With r2SCAN, we obtain for a (10-10)-oriented surface of Hf2Pd3Zn (#164) a surface energy per unit area of 1.66 J m⁻². Calculations on a (102)-oriented surface of MgCdZn2Se4 (#121) (MgCdZn2Se4 termination above MgCdZn2Se4) with r2SCAN+rVV10 yield a surface energy per unit area of 0.54 J m⁻². With HSE06, we obtain for a (11-20)-oriented surface of Zr4GaPN2 (#187) (film thickness 5.0 Å) (remark: doubtful: it includes the strain energy of another functional's geometry) a surface energy per unit area of 1.86 J m⁻². Calculations on the (10-12) surface of ZrNb3Fe6Ga2 (P3m1) with r2SCAN yield a surface energy per unit area of 2.50 J m⁻². With r2SCAN, we obtain for a (10-1)-oriented surface of Ta2W3Si10 (#12) a surface energy per unit area of 2.53 J m⁻². With r2SCAN, we obtain for a (10-11)-oriented surface of W2Cr3Ga (#164) a surface energy per unit area of 2.90 J m⁻². Calculations on a (110)-oriented surface of Ba3Zn4Ge2 (#12) (film thickness 16.5 Å) with HSE06 (remark: doubtful: it includes the strain energy of another functional's geometry) yield a surface energy per unit area of 0.75 J m⁻². With MACE-MPA-0 (machine-learned potential), we obtain for the (100) surface of CoCrAs2 (Pmn21) (10.4 Å film) a surface energy per unit area of 1.16 J m⁻². Calculations on the (110) surface of Ni3Ga (Pm-3m) (ending in half a plane of Ni over NiGa) with r2SCAN yield a surface energy per unit area of 2.16 J m⁻². Calculations on a (10-10)-oriented surface of hexagonal YGaO3 (#185) with r2SCAN+rVV10 yield a surface energy per unit area of 1.30 J m⁻². With r2SCAN, we obtain for a (1110)-oriented surface of CdZn4Se5 (#119) (CdZn4Se5 termination above CdZn4Se5) a surface energy per unit area of 0.40 J m⁻². With PBEsol, we obtain for a (010)-oriented surface of CoTiRhSe4 (#8) (film thickness 3.5 Å) a surface energy per unit area of 0.51 J m⁻². Calculations on a (0001)-oriented surface of pure-silica chabazite (SiO2) (#166) with r2SCAN yield a surface energy per unit area of 0.67 J m⁻². Experiment gives SiO2 (amorphous) a mean surface energy of 0.26 J/m² (siloxane (Si-O-Si) surface). With PBEsol, we obtain for the (110) surface of SrMg4 (I4/m) (20.3 Å film) a surface energy per unit area of 0.69 J m⁻². Calculations on a (102)-oriented surface of Fe3Ni3B2 (#4) with r2SCAN yield a surface energy per unit area of 2.54 J m⁻². With LDA, we obtain for a (11-20)-oriented surface of VMo2C2 (#166) (film thickness 10.3 Å) (remark: doubtful: it includes the strain energy of another functional's geometry) a surface energy per unit area of 3.51 J m⁻². With vdW-DF-cx, we obtain for a (001)-oriented surface of Sc2As (#129) (film thickness 7.4 Å) (remark: doubtful: it includes the strain energy of another functional's geometry) a surface energy per unit area of 1.28 J m⁻². Calculations on a (210)-oriented surface of wurtzite-derived BeCN2 with r2SCAN (remark: may be polar) yield a surface energy per unit area of 1.87 J m⁻². Calculations on the (110) surface of MoCo2Zn (Fm-3m) with r2SCAN yield a surface energy per unit area of 2.54 J m⁻². With BEEF-vdW, we obtain for a (11-20)-oriented surface of CoNi (#187) (film thickness 4.9 Å) (remark: doubtful: it includes the strain energy of another functional's geometry) a surface energy per unit area of 2.45 J m⁻². With r2SCAN, we obtain for the (10-11) surface of Lu3CuSiSe7 (P63) (remark: perhaps lowered by a distortion) a surface energy per unit area of 0.60 J m⁻². With PET-OMAD-S (machine-learned potential), we obtain for a (001)-oriented surface of SrZnGa2 (#63) (film thickness 10.1 Å) a surface energy per unit area of 0.87 J m⁻². With r2SCAN, we obtain for a (100)-oriented surface of Sr3Mg4In4 (#71) (Sr3Mg4In4 termination above Sr3Mg4In4) a surface energy per unit area of 0.79 J m⁻². Calculations on the (10-12) surface of LaGaAl (P-6m2) with r2SCAN yield a surface energy per unit area of 1.25 J m⁻².